When MgY₂NiAg (space group Cmmm) is calculated with GGA-PBEsol, the volume of the unit cell (Z = 4) is 430.2 Å³.
When As₃AlN₄ (space group R3m) is calculated with optPBE-vdW, the volume of the unit cell (hexagonal axes, 24 atoms) is 384.3 Å³.
When GeSbTe3 (space group R-3) is calculated with rVV10, the volume of the unit cell (hexagonal axes, 30 atoms) is 1011 Å³.
When YPd6Sb (space group P4/mmm) is calculated with HSE, the volume of the unit cell (8 atoms) is 132.7 Å³ and the volume per atom is 16.59 Å³.
When Ta₂NbN₃ (space group Ima2) is calculated with GGA-PBEsol, the volume of the unit cell is 269.6 Å³, the number of formula units Z is 4 and the volume per atom is 11.23 Å³.
When PbMg₄SeTe₄ (space group I4/mmm) is calculated with r²SCAN, the volume of the unit cell (20 atoms) is 540.2 Å³.
We ran PET-MAD-S 1.6 (machine-learned potential) on ZnInAlTe4 (space group I-4) and found that its volume of the unit cell (Z = 2) is 459.0 Å³.
We ran PET-OMat-S (machine-learned potential) on Li₂GeTe₃ (space group Imm2) and found that its volume of the unit cell is 372.6 Å³ and its number of atoms in the cell is 12.